We ran r2SCAN on SrPtSbO6 (P312) and found that its mean Pt spin magnetic moment including the spin polarization it induces is 1 Bohr magnetons.

When CsIr(PO$_4$)$_2$ (C2/m, No. 12) is calculated with r2SCAN, the mean Ir spin magnetic moment including the spin polarization it induces is 2 Bohr magnetons.

We ran r2SCAN on VCrAl (I4mm, No. 107) and found that its mean V spin magnetic moment including the spin polarization it induces is 1.96 Bohr magnetons and its mean Cr spin magnetic moment including the spin polarization it induces is 1.96 Bohr magnetons.

We ran r2SCAN on SrAgGe$_2$O$_6$ (C2/c, No. 15) and found that its mean Ag spin magnetic moment including the spin polarization it induces is 1 Bohr magnetons.